Crystal; Space group; Method; Remark; Result
C1 Hf2 N2 Ti1; Imm2, no. 44; PBEsol; -; "unit-cell volume 132.5 Å³; number of formula units Z 2"
Al5 Si3; Cmmm, no. 65; SCAN; -; "unit-cell volume 246.5 Å³; number of formula units Z 2; volume per atom 15.40 Å³"
MnCo3Ni; Cm; HISS; doubtful: the cell isn't fully relaxed; unit-cell volume (Z = 2) 129.3 Å³
Bi4 S5 Se3; Cm, no. 8; HSE06+D3; -; unit-cell volume (24 atoms) 615.7 Å³
Cd1 K1 Na1 S4 Sn1; I-4, no. 82; vdW-DF-cx; doubtful: it relaxed to a cell whose proportions differ from the given one's by over 8%; "unit-cell volume (16 atoms) 422.5 Å³; volume per atom 26.41 Å³"
C1 Ge1 Sn1; P3m1, no. 156; PET-OMat-S (machine-learned potential); -; unit-cell volume (Z = 2) 114.7 Å³
Ca6C9H9Br10Cl2; P-3, no. 147; r2SCAN; -; unit-cell volume (72 atoms) 1505 Å³
C4 Nb1 Ru1 W2; Cmm2, no. 35; r²SCAN+SOC; -; unit-cell volume (16 atoms) 167.3 Å³